Calculated properties

Formula & Space group & Functional & Remark & Result \\
\hline
MnRhNiZn & Pmmm & PBEsol & another spin order may be lower & total spin moment per formula unit 4.18 μB \\
CeB$_{4}$ (cerium tetraboride) & P4/mbm & MS2 & in its own antiferromagnetic order & magnetic moment per formula unit 0.00 μB \\
Mn2SbAs & P-6m2 & r2SCAN & - & net magnetic moment 7.47 μB/formula unit \\
Cr$_{3}$CsNi$_{2}$O$_{12}$Rb & P2$_{1}$3 & r2SCAN+U & the magnetic order is undecided & M$_{tot}$ 1.00 μB per formula unit \\